Computed values

1. hexagonal CeCo3B2 in P6/mmm: vdW-DF-cx spin moment of Ce 0.00 μB, spin moment of Co 0.00 μB